First-principles data

## β1-K2UF6
r2SCAN+U and HSE06 results
high-frequency relative permittivity: 2.28
lattice contribution to the permittivity ε$_{latt}$: 6.16
n: 1.51
refractive index anisotropy (Δn): 0.054
reflectance in the transparent region below the gap: 0.041
electronic contribution to the polarizability: 9.87 Å³ per formula unit
measured: K2UF6 (phase not stated): refractive index = 1.484 (at 589 nm, middle principal value)

## SrLaMo2O8 in I-4
HSE06 results
high-frequency relative permittivity: 4.03
n: 2.01
refractive index anisotropy (Δn): 0.034
reflectance in the transparent region below the gap: 0.112
electronic contribution to the polarizability: 20.7 Å³ per formula unit